First-principles data

* BiMn2OsO8 (Cmmm): r²SCAN+U free-carrier plasma frequency 1.57 eV, root mean square (RMS) electron velocity on the Fermi surface 2.39 ×10⁵ m/s, ρ·λ 50.7 ×10⁻¹⁶ Ω m², minimum plasma frequency 1.44 eV, highest plasma frequency ω$_p$ in any direction 1.76 eV, best-axis ρλ 41.8 ×10⁻¹⁶ Ω m²
* AgZn$_{10}$Zr (Pmmm): r2SCAN free-carrier plasma frequency 4.12 eV, root mean square (RMS) electron velocity on the Fermi surface 6.37 ×10⁵ m/s, ρ·λ 20.5 ×10⁻¹⁶ Ω m², minimum plasma frequency 3.60 eV, highest plasma frequency ω$_p$ in any direction 4.98 eV, best-axis ρλ 15.6 ×10⁻¹⁶ Ω m²